At the GGA-PBEsol level, a (100)-oriented tetragonal As2Co4Hf surface (space group P42/mnm) (10.4 Å film) shows a work function of 4.9 eV.